| Formula | Space group | Method | Average volume per atom [Å3/atom] |
|---|---|---|---|
| La₂H₂ICl₃ | P3m1 | r2SCAN+rVV10 | 24.4 |
| InCoMn₂N | P4/mmm | r²SCAN | 12.8 |
| W₃Sn₂K₂O₁₂ | I2₁3 | r²SCAN | 20.0 |
| Ga₂AgNaO₄ | I-4 | HSE | 13.4 |